Calculated properties

When tetragonal KLiTe (potassium lithium telluride) (space group No. 129) (carriers: electrons) is calculated with a thermal average over PBEsol's bands (fitted to HSE06's, with spin-orbit coupling), the electron conductivity mass m*c from the HSE06 band structure is 0.268 m₀.

We ran a thermal average over PBEsol's bands (fitted to HSE06's) on Ca4CdO5 (space group I4/m) (carriers: electrons) and found that its electron conductivity mass m*c from the HSE06 band structure is 0.425 m₀.

We ran a thermal average over PBEsol's bands (fitted to HSE06's) on tetragonal RbLiZnO2 (rubidium lithium zinc oxide) (space group No. 119) and found that its electron conductivity mass m*c from the HSE06 band structure is 0.357 m₀.